According to BEEF-vdW, CdI2-type CoBr$_2$ has a cell volume (3 atoms) of 80.88 Å³ and a volume per atom of 26.96 Å³.
At the r2SCAN level, tetragonal Ca$_3$Pd$_2$Ag (P4/mmm) shows a cell volume (6 atoms) of 136.1 Å³.
At the PBEsol level, tetragonal PdAuAgCu (I-4m2) shows a cell volume of 119.3 Å³, a number of formula units Z of 2 and a volume per atom of 14.91 Å³.
At the r2SCAN level, Ni2AuAgPb4 (P2/m) shows a cell volume (Z = 1) of 174.0 Å³.
According to PET-OMat-S+D3(BJ) (machine-learned potential), rhombohedral Bi2Te3 (R-3m) has a cell volume (hexagonal axes) of 507.6 Å³, a number of atoms in the cell of 15 and a volume per atom of 33.84 Å³.
According to r2SCAN, tetragonal FeAlGe (I4mm) has a cell volume (Z = 2) of 78.60 Å³.
At the r2SCAN level, NaBa2OsO6 (Fm-3m) shows a cell volume of 567.2 Å³, a number of formula units Z of 4 and a volume per atom of 14.18 Å³.
According to r2SCAN+rVV10, Sc2VO4(AsO4) (I-4m2) has a cell volume (Z = 2) of 276.7 Å³.
At the HSE06 level, Na3AgBr3I (Pm-3m) shows a cell volume (Z = 1) of 223.7 Å³.
At the PBE+U level, GaCrVO4 (Imma) shows a cell volume (Z = 4) of 301.0 Å³.
According to PBEsol, tetragonal ZnNi$_4$AlP (P4/mmm) has a cell volume (Z = 1) of 81.42 Å³.
At the PBE level, rhombohedral Ge$_3$Sn$_3$N$_8$ (R3) shows a cell volume (hexagonal axes) of 567.0 Å³, a number of formula units Z of 3 and a volume per atom of 13.50 Å³.
According to PET-MAD-S 1.6 (machine-learned potential), orthorhombic SnZrN$_2$ (Ima2) has a cell volume of 275.9 Å³, a number of atoms in the cell of 16 and a volume per atom of 17.24 Å³.
At the HSE06+D3 level, rhombohedral Te$_4$O$_9$ (R-3) shows a cell volume (hexagonal axes) of 1072 Å³ and a number of formula units Z of 6.
At the r2SCAN+rVV10 level, K3SbO (P3m1) shows a cell volume of 472.8 Å³, a number of atoms in the cell of 15 and a volume per atom of 31.52 Å³.
According to LDA, AgInSn2 (P4/mmm) has a cell volume (4 atoms) of 91.73 Å³ and a volume per atom of 22.93 Å³.
According to r2SCAN, hexagonal BaAuGe (P-6m2) has a cell volume (3 atoms) of 84.65 Å³.
According to SevenNet-l3i5 (machine-learned potential), rhombohedral Sc$_2$MgO$_4$ (R3m) has a cell volume (hexagonal axes) of 262.4 Å³ and a number of atoms in the cell of 21.
At the rev-vdW-DF2 level, tetragonal Ru$_2$Ga$_3$ (I4/mmm) shows a cell volume of 139.7 Å³ and a number of atoms in the cell of 10.
At the r2SCAN+U level, WF3 (Pm-3m) shows a cell volume of 70.52 Å³ and a number of atoms in the cell of 4.
According to r2SCAN, tetragonal Ba$_2$LaPd (P4/nmm) has a cell volume of 371.9 Å³ and a number of atoms in the cell of 8.
At the CHGNet 0.3.0+D3(BJ) (machine-learned potential) level, rhombohedral ordered ZnS$_{0.5}$Se$_{0.5}$ (R3m) shows a cell volume (hexagonal axes, 12 atoms) of 252.8 Å³.
At the PBE level, MnP-type NiSi (Pnma) shows a cell volume (Z = 4) of 97.77 Å³ and a volume per atom of 12.22 Å³.
At the PBEsol level, cubic AgCo$_8$S$_8$ (Fm-3m) shows a cell volume of 987.4 Å³ and a number of formula units Z of 4.
According to PBEsol, hexagonal BaHfAu$_2$Ga$_2$ (P-6m2) has a cell volume of 133.5 Å³, a number of atoms in the cell of 6 and a volume per atom of 22.25 Å³.
At the r2SCAN+rVV10 level, CsMgSb (P4/nmm) shows a cell volume (6 atoms) of 214.1 Å³ and a volume per atom of 35.68 Å³.
At the r2SCAN+U level, MgCr2O4 (Fd-3m) shows a cell volume of 581.3 Å³ and a number of formula units Z of 8.
According to r2SCAN, hexagonal Ba$_3$SrGa$_2$Sb$_2$O$_{12}$ (P6$_3$mc) has a cell volume of 528.4 Å³ and a number of formula units Z of 2.
According to LDA, hexagonal SrAg$_4$Zn (P-6m2) has a cell volume (Z = 1) of 117.7 Å³.
At the vdW-DF-cx level, tetragonal VMo$_2$Si (P4$_2$/mmc) shows a cell volume of 111.1 Å³ and a number of formula units Z of 2.
According to BEEF-vdW, Ti3S5Se (R3) has a cell volume (hexagonal axes, 27 atoms) of 578.8 Å³.
According to r2SCAN+SOC, hexagonal SrHgSn (P6$_3$mc) has a cell volume (Z = 2) of 174.9 Å³ and a volume per atom of 29.15 Å³.